## Sr2Ir4ZnGe3 (P-4m2)
DFT-r2SCAN results
cell volume V: 186.5 Å³
number of formula units Z: 1

## tetragonal ThTiO₄ (I4₁/a, #88)
DFT-r2SCAN results
cell volume V: 314.4 Å³
number of formula units Z: 4
volume per atom: 13.10 Å³

## trigonal Ag₅Pb₂O₆ (P-31m, #162)
DFT-r2SCAN results
cell volume V (13 atoms): 198.8 Å³

## orthorhombic CaC₂ (Cmc2₁, #36)
DFT-r2SCAN results
cell volume V: 194.2 Å³
number of atoms in the cell: 12
volume per atom: 16.18 Å³

## orthorhombic UBr₂Cl (Cmcm, #63)
r2SCAN+rVV10 results
cell volume V (Z = 4): 461.8 Å³

## orthorhombic Li₂SiS₃ (Imm2, #44)
DFT-r2SCAN results
cell volume V: 230.2 Å³
number of formula units Z: 2
volume per atom: 19.19 Å³

## monoclinic Ta₅Pt (C2/m, #12)
MACE-MPA-0 (machine-learned potential) results
cell volume V (Z = 2): 213.1 Å³

## monoclinic BaAs₂Bi (C2/m, #12)
CAM-B3LYP results
cell volume V: 520.6 Å³
number of formula units Z: 4

## tetragonal BaGa₃Al (I4mm, #107)
HISS results
cell volume V: 225.0 Å³
number of formula units Z: 2

## tetragonal PtSb₂S₄ (P4/ncc, #130)
r2SCAN+rVV10 results
cell volume V: 684.0 Å³
number of formula units Z: 4
volume per atom: 24.43 Å³

## tetragonal Al₂PAs (P4/mmm, #123)
DFT-r2SCAN results
cell volume V: 68.40 Å³
number of formula units Z: 1

## orthorhombic Si₂CGe (Pmn2₁, #31)
TPSS results
cell volume V: 119.6 Å³
number of atoms in the cell: 8

## wurtzite ZnTe (P6₃mc, #186)
DFT-PBEsol results
cell volume V: 112.0 Å³
number of formula units Z: 2

## tetragonal CaZrO₃ (I4/mcm, #140)
MACE-MPA-0+D3(BJ) (machine-learned potential) results
cell volume V: 268.6 Å³
number of atoms in the cell: 20

## beta-Na₂S₂ (P6₃/mmc, #194)
AM05 results
cell volume V: 179.6 Å³
number of formula units Z: 2

## tetragonal EuRh₂As₂ (I4/mmm, #139)
DFT-r2SCAN results
cell volume V: 191.0 Å³
number of formula units Z: 2